| crystal | space group | method | result |
|---|---|---|---|
| orthorhombic KVO2(SO4) | P2_12_12_1 | r²SCAN + spin-orbit coupling | valence spin splitting 3 meV; conduction spin splitting 0.00 meV |
| rhombohedral SrZnAsBr | R-3m | r²SCAN + spin-orbit coupling | valence spin splitting 0.00 meV; valence spin splitting coefficient α 0.00 eV Å; conduction spin splitting 0.00 meV; conduction spin splitting coefficient α 0.00 eV Å |
| TlSnBr2F | P21/m | r²SCAN + spin-orbit coupling | valence spin splitting 0.00 meV; valence spin splitting coefficient α 0.00 eV Å; conduction spin splitting 0.00 meV; conduction spin splitting coefficient α 0.00 eV Å |
| SnB5O7F3 | Cmc21 | r²SCAN + spin-orbit coupling | valence spin splitting 1 meV; conduction spin splitting 27 meV |
| orthorhombic LiAg2CuCl4 | Pmn2_1 | r²SCAN + spin-orbit coupling | valence spin splitting 0.00 meV; conduction spin splitting 0.00 meV |
| HgP2 | Pna21 | r²SCAN + spin-orbit coupling | valence spin splitting 0.00 meV; conduction spin splitting 0.00 meV |
| rhombohedral Tl3In3SnBr8 | R-3m | r²SCAN + spin-orbit coupling | valence spin splitting 0.00 meV; valence spin splitting coefficient α 0.00 eV Å; conduction spin splitting 0.00 meV; conduction spin splitting coefficient α 0.00 eV Å |
| triclinic C9H13Cl2N3O4PtS | P-1 | r²SCAN + spin-orbit coupling | valence spin splitting 0.00 meV; valence spin splitting coefficient α 0.00 eV Å; conduction spin splitting 0.00 meV; conduction spin splitting coefficient α 0.00 eV Å |